Calculated properties

1. Sr2TaRuO6 in Fm-3m: r2SCAN-L density of states N(E) averaged over approximately E_F ± 0.4 eV 0.324 states/eV per atom, spin polarization near the Fermi level -63.56 %, maximum local spin moment 0.759 Bohr magnetons